Formula  Symmetry  System  Functional  Remark  min(E_T − E_V, E_C − E_T) for the deepest defect level in DD-RSH-CAM [eV]
orthorhombic HoSeBr  Pmmn  Al interstitial  the study of a defect in DD-RSH-CAM (with r2SCAN+rVV10's lattice and size correction)  4f levels left out  1.88